Computed values

K3RuO3 (potassium ruthenium oxide) (space group P4_2/mnm, tetragonal) | HSE06 | calculated electronic band gap 3.15 eV
h-TbInO3, at 300 K | r²SCAN | phonon thermal conductivity along the a axis 12 W/(m·K) | b-axis lattice thermal conductivity 12 W/(m·K) | lattice thermal conductivity along the c axis 14 W/(m·K)
Na3Nd2TbS6 (sodium neodymium terbium sulfide) (space group C2/m, monoclinic) | r²SCAN | cell volume per atom 23.9 Å^3/atom
Sr2NiIrO6 (strontium nickel iridium oxide) (space group P2_1/c, monoclinic) | r2SCAN+U | average on-site plus induced spin moment μ_s per Ni 2 Bohr magnetons | average on-site plus induced spin moment μ_s per Ir 3 Bohr magnetons